Computed values

Q: What does r²SCAN+rVV10 give for C12H15N5O3 (No. 2)?
A: The average volume per atom is 8.8 A^3/atom.